Calculated properties

With DFT-r2SCAN, we obtain for Tl₂BaNp₃O₁₂ (space group R3̄m) a DOS(E_F) (with SOC) of 0.54 per eV per atom.
With r2SCAN+rVV10, we obtain for Cs₂Hg₃Ge₂S₈ (space group P1̄) an elastic constant C24 of -4.2 GPa, an elastic constant C25 of -0.9 GPa, an elastic constant C26 of -4.4 GPa, an elastic constant C34 of 6.1 GPa, an elastic constant C35 of 0.6 GPa and an elastic constant C36 of 1.0 GPa.
With r2SCAN+U, we obtain for Ra₂UZrO₆ (space group Fm3̄m) an E_hull of 4 meV per atom and a calculated density of 8.74 g/cm^3.
With r2SCAN+rVV10, we obtain for CaSeO₄·2H₂O (space group C2/c) a conduction-band effective mass at 2° from [101̄] of 0.56 mₑ, an electron effective mass along b of 0.67 mₑ and a conduction-band effective mass at 10° from [101] of 0.71 mₑ.
Calculations on C₁₄H₁₁KO₄ (space group C2/c) with r2SCAN+rVV10 yield an effective mass of electrons in the layer plane of 3.6 mₑ, an electron density-of-states effective mass of 4.5 mₑ, an effective density of states in the conduction band at room temperature of 2.4e+20 cm⁻³, a CB1–CB2 separation of 0.00 eV, an effective mass of a hole (m*_h) of 2.6 mₑ and a hole eff. mass (in-plane) of 1.8 mₑ.
Calculations on YIrBi (space group P-62m) with DFT-r2SCAN yield a real relative permittivity (n² − k²) at 633 nm of 7.9 and an ε″(633 nm) of 14.
Calculations on LaY₂Ni₄Ga₂ (space group C2/m) with DFT-r2SCAN yield a product of resistivity and electron mean free path along the least favourable axis of 28.8 ×10⁻¹⁶ Ω m².
Calculations on Hf₂V₃Ga (space group R3̄m) with DFT-r2SCAN (remark: metallic, and in good metals electrons carry most of the heat) yield a bulk modulus divided by modulus of rigidity of 2.12, a speed of longitudinal sound waves of 4.43 km/s, a S-wave velocity V_S of 2.38 km/s, an average elastic wave velocity v_m of 2.66 km/s, a θ_D of 309 K and a κ_min of 0.78 W m-1 K-1.
Calculations on MnP₄O₁₁ (space group P1̄) with r2SCAN+SOC yield a magnetocrystalline anisotropy K of 0.0095 MJ/m³ and an anisotropy energy E_ani of 0.012 meV per magnetic atom.
Calculations on Mg₂PaNpO₈ (space group Cmmm) with DFT-r2SCAN yield a shortest Np–O bond length of 1.91 Å, a shortest Pa–O bond length of 2.02 Å and a shortest Mg–O bond length of 2.03 Å.
Calculations on ordered In₀.₅Al₀.₅P₀.₇₅Sb₀.₂₅ (space group Cm) with SevenNet-l3i5 (machine-learned potential) yield a lowest optical-branch frequency at the BZ center (negative for an imaginary mode) of 64.91 cm^-1.
Calculations on the (10-11) surface of NiNb3Se6 (space group P6322) (ending in Se over Nb, Se, Se, Nb, Se, Se, Nb, Se and Ni) with DFT-r2SCAN yield a workfunction of 4.64 eV.
Calculations on CaNi₂PaO₆ (space group P2₁) with r2SCAN+U yield an average Bader volume of Ca of 11.9 Å3, an average Bader volume of Ni of 9.5 Å3, an average Bader volume of Pa of 15.9 Å3 and an average Bader volume of O of 13.3 Å3.
Calculations on LuSiO₂N(101̄) (space group C2/c) with DFT-r2SCAN yield a γ_surf of 1.19 J/m^2.
With DFT-PBEsol, we obtain for Ru3Ni3Ge2Si2 (space group Cm) (-1% biaxial strain in the (010) plane) a DOS within ~0.2 eV of E_F of 0.680 states/eV per atom, an E_strain of 1.929 meV per atom and a mean in-plane stress σ_∥ (positive = tensile) of -2.319 GPa.
Calculations on ordered V₂In₀.₅Al₀.₅C (space group P6̄m2) with N12-SX yield a calculated electronic band gap of 0.00 eV.
With DFT-r2SCAN, we obtain for Ca₃Lu₂Ge₅(301) (space group Pnma) a γ_surf of 0.91 J/m^2.
With DFT-r2SCAN, we obtain for Ca₂Ir₂In₃ (space group C2/m) a plasma frequency of 3.60 eV, a Fermi-surface rms average of v_F of 4.97 ×10⁵ m/s, a product of resistivity and mean free path of 20.2 ×10⁻¹⁶ Ω m², a lowest plasma frequency ω_p of 2.61 eV, a largest intraband plasma frequency of 4.42 eV and a ρ × λ (best axis) of 14.4 ×10⁻¹⁶ Ω m².
Calculations on FeCoPdPt (space group I4̄m2) with r2SCAN+SOC yield a magnetocrystalline anisotropy K of 7.15 MJ/m³, an anisotropy energy E_ani of 1.2 meV per magnetic atom, an anisotropy field of 14 T, a hardness parameter κ of 2.32, a theoretical maximum energy product of 332 kJ/m³ and a spin magnetisation of 1.29 T.
With PET-OMAD-S (machine-learned potential), we obtain for AgCuTl₂S₄ (space group I4̄) (remark: metallic, and in good metals electrons carry most of the heat; the lattice part leaves out scattering by electrons, so may be too high) a lowest optical-branch frequency at the BZ center (negative for an imaginary mode) of 46.35 cm^-1, an average lattice thermal conductivity at room temperature of 3.221 W m-1 K-1, a basal-plane (⊥ c) lattice thermal conductivity at room temperature of 3.222 W m-1 K-1, a c-axis lattice thermal conductivity at room temperature of 3.220 W m-1 K-1 and an average κ_L at room temperature (isotopically pure) of 3.231 W m-1 K-1.
With r2SCAN+U, we obtain for Cs₂UBr₅Cl (space group I4mm) an electron effective mass m* of 10.00 mₑ.
Calculations on Cd2As3I (space group C2/c) with r2SCAN+rVV10 yield a rate of change of the band gap with pressure of 17.4 meV/GPa, a calculated hydrostatic deformation potential of the gap (dE_g/dlnV) of -0.77 eV, a calculated V(∂E_g^dir/∂V) of -0.66 eV and a hydrostatic bulk modulus of 44.5 GPa.
Calculations on Na₃Tl₃FeBr₈ (space group C2/m) with r2SCAN+U+rVV10 yield a mean atomic volume of 31.3 A^3/atom.
Calculations on La₂AuZn₄Si₃ (space group P4̄m2) with DFT-r2SCAN yield a heat of formation of -0.53 eV atom⁻¹.
Calculations on mercury selenide (space group P6₃/m) with DFT-HSE06 yield a calculated E_g^dir of 0.28 eV, a calculated band gap including spin-orbit coupling of 0.27 eV and a calculated lowest direct energy gap with spin–orbit effects of 0.27 eV. In experiments on HgSe (F-43m), the band gap is 0.0 eV (zero-gap material).
Calculations on ScIn5N6 (space group P-4m2) with PET-OMat-S (machine-learned potential) yield a lowest optical-branch frequency at the BZ center (negative for an imaginary mode) of 63.97 cm^-1.
With DFT-r2SCAN, we obtain for Bi14WO24 (space group P1) an average Bader volume of Bi of 20.5 Å3, an average Bader volume of W of 12.0 Å3 and an average Bader volume of O of 15.3 Å3.
Calculations on Ca4MgZn5 (space group P4/mmm) with DFT-r2SCAN yield a mean atomic volume of 22.9 A^3/atom.
Calculations on TiNbNi₆ (space group P6̄m2) with DFT-r2SCAN yield a real relative permittivity (n² − k²) at 633 nm of 14 and an ε″(633 nm) of 46.
Calculations on K₃CdPu₂O₉ (space group Cm) with r2SCAN+U yield a ⟨q_Bader⟩(K) of 0.86 e, a ⟨q_Bader⟩(Cd) of 1.41 e, a ⟨q_Bader⟩(Pu) of 2.70 e and a ⟨q_Bader⟩(O) of -1.04 e.
Calculations on Tl₂GeO₃ (space group Cmc2₁) with HSE06 with spin-orbit coupling where it matters, at 300 K yield a m*_DOS,e (HSE06) of 1.06 mₑ.
Calculations on Zr4Zn3Al (space group P4/mmm) with DFT-r2SCAN yield an electric field gradient V_zz at Al of -2.29 ×10²¹ V/m², an asymmetry parameter η of the Al EFG tensor of 0.00, an unsigned quadrupole coupling constant (QCC) of Al of 8.12 MHz and a maximum aluminum nuclear quadrupole resonance (NQR) frequency of 2.44 MHz.